{"formula": "SnC2O4", "sg": "C2/c", "case": "(10-1) surface, ending in O over O and C", "xc": "r2SCAN+rVV10", "direction-averaged surface stress (tensile positive) [N/m]": 0.1}
{"formula": "Sr₃RuC₃N₃(0001) surface", "sg": "P6₃/m", "case": "top layer Sr₃RuC₃N₃, then Sr₃RuC₃N₃", "xc": "r2SCAN", "direction-averaged surface stress (tensile positive) [N/m]": 0.5}